DFT results

Crystal, Symmetry, Case, Method, Remark, Result, measured
SbS24I3, "R3m, No. 160", -, HSE06, -, computed VBM–CBM gap 3.21 eV, band gap 2.52 eV
wurtzite aluminium nitride, "P63mc, No. 186", defect pair of an Al monovacancy and C on the N site (VAl–CN), PBE0, C_N–v_Al(+2) can rearrange into a lower defect; C_N–v_Al(+2) may not be converged; C_N–v_Al can rearrange into a lower defect, (2+/2−) thermodynamic transition level above the valence band edge 3.01 eV, -